Compound	Space group	Theory	Result
Ba2ZnTeO6	Fm-3m, #225	DFT (LDA)	unit cell volume (40 atoms) 515.5 Å³
Ag5Y	P4/mmm, #123	MACE-MPA-0 (machine-learned potential)	unit cell volume (Z = 1) 120.8 Å³
AuZn3	P63/mmc, #194	DFT-r2SCAN	unit cell volume 118.3 Å³; number of formula units Z 2
Sr2BN2Cl	R-3m	DFT-PBEsol	unit cell volume (hexagonal axes, Z = 3) 362.6 Å³; volume per atom 20.15 Å³
Al2Ga2SSe5	Cm, #8	PET-MAD-S 1.6+D3(BJ) (machine-learned potential)	unit cell volume 433.4 Å³; number of atoms in the cell 20
TaW2Mo5	P4/mmm, #123	EAM (force field)	unit cell volume (16 atoms) 256.0 Å³; volume per atom 16.00 Å³
B2 AgSc	-	DFT-PBEsol	unit cell volume (Z = 1) 38.71 Å³
Ag2SnSeTe2	Cmc21, #36	r²SCAN+D3(BJ)	unit cell volume (Z = 4) 743.7 Å³
Rb2AgRhCl6	P-3m1	DFT-r2SCAN	unit cell volume (Z = 1) 282.5 Å³
K3NaCl4	Cmmm, #65	DFT-r2SCAN	unit cell volume 462.5 Å³; number of formula units Z 2
Heusler TiCu2Al	-	DFT (LDA)	unit cell volume (Z = 4) 205.3 Å³
rock-salt niobium monocarbide	-	DFT-r2SCAN	unit cell volume (Z = 4) 90.00 Å³
BaMg2P2O8	P-3, #147	DFT-r2SCAN	unit cell volume 199.1 Å³; number of atoms in the cell 13
CdZnSe2	P3m1, #156	PBE+D3	unit cell volume 103.2 Å³; number of formula units Z 1
ErGd2Ni	Pnma, #62	PBE+U	unit cell volume (16 atoms) 424.6 Å³; volume per atom 26.54 Å³
B2 CaHg	-	rSCAN	unit cell volume 53.88 Å³; number of formula units Z 1
TaGeC2	R3m, #160	PET-OMat-S (machine-learned potential)	unit cell volume (hexagonal axes, 12 atoms) 160.6 Å³
Rh5Pd2Zn	I4/mmm, #139	DFT-PBEsol	unit cell volume 219.6 Å³; number of formula units Z 2; volume per atom 13.73 Å³
La2O3	Pbcn	DFT-PBEsol	unit cell volume 336.0 Å³; number of atoms in the cell 20
PrYPt	Pnma, #62	DFT-PBEsol	unit cell volume (12 atoms) 305.9 Å³; volume per atom 25.49 Å³
Ca3Fe2O7	Cmc21, #36	r²SCAN+U	unit cell volume (Z = 4) 549.6 Å³
La6Co2Pt	P-31m, #162	DFT-PBEsol	unit cell volume (Z = 1) 277.0 Å³; volume per atom 30.78 Å³
ReCl4	P2/c	r²SCAN+rVV10	unit cell volume (10 atoms) 243.7 Å³
marcasite-type copper diselenide	-	DFT-PBEsol	unit cell volume (Z = 2) 113.6 Å³; volume per atom 18.93 Å³
ruthenium	P63/mmc, #194	GFN1-xTB (tight binding)	unit cell volume 56.41 Å³; number of atoms in the cell 4
CaNiAs2	I-4m2, #119	DFT-r2SCAN	unit cell volume (Z = 2) 154.6 Å³
Hf5Nb3	R-3m, #166	DFT-r2SCAN	unit cell volume (hexagonal axes, 24 atoms) 495.6 Å³
AgInSn	P3m1	PET-OMat-S (machine-learned potential)	unit cell volume (Z = 1) 72.28 Å³; volume per atom 24.09 Å³
Y2Ag2Ga3	C2/m, #12	DFT-HSE06	unit cell volume (Z = 2) 285.0 Å³
germanium antimonide	Fm-3m, #225	DFT-PBEsol	unit cell volume 188.2 Å³; number of atoms in the cell 8
Sc2ZrGa	P-3m1	DFT-r2SCAN	unit cell volume (48 atoms) 1011 Å³
V3Ru	Immm	DFT-r2SCAN	unit cell volume 105.3 Å³; number of formula units Z 2